DFT results

DFT (r2SCAN) predicts that BaPdHg2 [Cmcm] has a net moment of 0.00 μB/formula unit.
hybrid DFT (HSE06) predicts that C₂F₅LaN₄Ra₃ [Cm] has a net moment per formula unit of 0.00 μB.
hybrid DFT (HSE06) predicts that Ca₂NbO₆Rh [P2₁/c] has a net moment of 0.00 μB/formula unit.
DFT-PBEsol gives Ag5RhCo6Al4 [Fmm2] (remark: another spin order may be lower) a magnetic moment of 7.50 μB per formula unit.